Simulation summary

Formula, Symmetry, Functional, Birefringence within the layers
triclinic BiSb3O6, No. 1, derived from perturbation theory for the dielectric response (r2SCAN), 0.208